Computed values

* LiB (lithium monoboride) (space group No. 194): r2SCAN meta-GGA unit-cell volume (Z = 2) 43.44 Å³
* FeV (space group No. 227): r2SCAN meta-GGA cell volume 1237 Å³, number of atoms in the cell 96
* Be (beryllium) (space group No. 194): BEEF-vdW unit-cell volume 15.78 Å³, number of atoms in the cell 2
* CNNb₂ (space group No. 44): r2SCAN+SOC conventional cell volume 89.41 Å³, number of atoms in the cell 8
* AuI₃Rb₄ (space group No. 139): r2SCAN meta-GGA unit cell volume (16 atoms) 781.6 Å³
* CGeV₂ (space group No. 194): r2SCAN meta-GGA unit cell volume 93.88 Å³, number of formula units Z 2
* BaMgS₂ (space group No. 63): DFT-LDA cell volume 402.1 Å³, number of formula units Z 4
* CHfSiW (space group No. 160): DFT (PBEsol) unit cell volume (hexagonal axes, 12 atoms) 168.0 Å³
* HgMg₃Se₃Te (space group No. 160): r2SCAN meta-GGA conventional cell volume (hexagonal axes, 24 atoms) 689.4 Å³, volume per atom 28.73 Å³
* Ag₃AuBa₂Sb₄ (space group No. 115): r2SCAN+rVV10 cell volume 266.7 Å³, number of formula units Z 1
* InRbTe₂ (space group No. 140): r2SCAN meta-GGA volume of the unit cell 598.4 Å³, number of formula units Z 4
* LuO₆RuSr₂ (space group No. 14): HSE06 hybrid DFT unit cell volume (Z = 2) 265.8 Å³
* CdIn2S4 (space group P-42m): DFT-LDA unit cell volume (7 atoms) 168.3 Å³
* AgCaIn (space group No. 44): r2SCAN meta-GGA cell volume 299.3 Å³, number of formula units Z 4, volume per atom 24.94 Å³
* CdP₇Rb (space group No. 150): r2SCAN meta-GGA unit cell volume (18 atoms) 516.8 Å³
* S₂TeZr (space group No. 6): r2SCAN+D3(BJ) unit cell volume (Z = 2) 192.3 Å³
* GeHfMn (space group No. 189): r2SCAN meta-GGA unit cell volume (9 atoms) 149.1 Å³
* AlMo₅Nb₄ (space group No. 123): DFT-LDA unit-cell volume (10 atoms) 158.5 Å³
* HfVO4 (space group I41md): DFT-LDA cell volume 257.4 Å³, number of formula units Z 4
* B₁₆IrV₁₅ (space group No. 25): r2SCAN meta-GGA unit cell volume (32 atoms) 288.6 Å³
* Cu₃NO₄ (space group No. 164): r2SCAN+D3(BJ) conventional cell volume (Z = 2) 157.5 Å³
* I₃Li₆N (space group No. 164): r2SCAN meta-GGA unit cell volume (Z = 1) 198.9 Å³, volume per atom 19.89 Å³
* Ca₂Ta₂O₇ (calcium pyrotantalate) (space group No. 12): DFT (PBEsol) conventional cell volume (22 atoms) 349.5 Å³
* Ag₂Al₄CuIr (space group No. 156): HSE06 hybrid DFT unit cell volume (8 atoms) 126.6 Å³
* TaAlB4 (space group P6/mmm): r2SCAN meta-GGA unit-cell volume 52.86 Å³, number of formula units Z 1, volume per atom 8.810 Å³
* In6AsSb5 (space group Cm): DFT (PBEsol) unit cell volume 805.2 Å³, number of atoms in the cell 24
* C₂GePb (space group No. 187): r2SCAN+rVV10 unit cell volume 70.74 Å³, number of formula units Z 1
* InB3Sb4 (space group Cm): PET-OMat-S (machine-learned potential) cell volume V 353.9 Å³, number of formula units Z 2, volume per atom 22.12 Å³
* Heusler Fe₂GaTi: DFT (PBE) unit-cell volume 198.1 Å³, number of formula units Z 4
* Nb₂NiS₅ (space group No. 63): r2SCAN+rVV10 cell volume V 630.1 Å³, number of atoms in the cell 32, volume per atom 19.69 Å³
* CaBi2Br2 (space group R-3m): r2SCAN+rVV10 cell volume V (hexagonal axes) 537.0 Å³, number of formula units Z 3, volume per atom 35.80 Å³
* Co₄Fe₈Ni₃Pd (space group No. 25): DFT (PBEsol) unit-cell volume (Z = 1) 177.2 Å³